DFT results

When Mg6Pd5As [Immm] is calculated with r2SCAN, the colour CIELAB (L*) is 84, the colour CIELAB (a*) is 1, the colour CIELAB (b*) is 2 and the colour CIELAB (C*) is 2.

We ran r²SCAN+rVV10 on Sr2MgIr [R3m] and found that its colour CIELAB (L*) is 75, its colour CIELAB (a*) is 8, its colour CIELAB (b*) is -1 and its colour CIELAB (C*) is 8.

We ran r2SCAN on Zr2FeCu [Fm-3m] and found that its colour CIELAB (L*) is 74, its colour CIELAB (a*) is 3, its colour CIELAB (b*) is 1 and its colour CIELAB (C*) is 4.

When Sr2YIn3 [Cmmm] is calculated with r2SCAN, the colour CIELAB (L*) is 83, the colour CIELAB (a*) is -2, the colour CIELAB (b*) is 1 and the colour CIELAB (C*) is 2.